First-principles data

| crystal | space group | system | method | result |
|---|---|---|---|---|
| WMo2Se2Te4 | P-6m2 | substitutional vanadium on the W site, 1 in 4 | rVV10 | calculated widest DOS gap near the Fermi level EF 0.379 eV; calculated energy gap between occupied and unoccupied states 0.000 eV |
| barium tungsten oxide (BaWO4) | P21/m | substitutional N on the O site (site 2 of 3), 1 in 16 | revTPSS | calculated widest DOS gap near the Fermi level EF 1.873 eV; calculated energy gap between occupied and unoccupied states 0.403 eV |
| Hf2Zr2S7Se | P3m1 | - | r2SCAN+D3(BJ)-ATM | calculated widest DOS gap near the Fermi level EF 0.805 eV; calculated energy gap between occupied and unoccupied states 0.805 eV |
| WAlO4 | C2/m | substitutional Sb on the W site, 1 in 6 | DFT-HSE06 | calculated widest DOS gap near the Fermi level EF 2.133 eV; calculated energy gap between occupied and unoccupied states 0.200 eV; maximum local spin moment 0.505 Bohr magnetons |